First-principles data

Within HSE, interstitial Al in amorphous Al2O3 (remark: this method missed its lab check; a learned potential made the glass) is found to have a SD of vertical charge transition level from E_VBM across defect sites (q: +2 → +3) of 0.38 eV and a SD of vertical charge transition level from E_VBM across defect sites (q: +1 → +2) of 0.32 eV.